First-principles data

Compound, Space group, System, Method, Unit cell dimension a [Å], Average bond length at the dopant site (8 nearest neighbors) [Å], ΔV/V (per-atom volumes) [%]
CoPtZn2, Fm-3m, "Cu substituting for Zn, 1 in 16", PBEsol, 5.872, 2.537, -0.300